First-principles data

* Cu₂CaSi₂ [I4/mmm]: isotropic Eliashberg theory in PBEsol isotropic Eliashberg Tc 0.0 K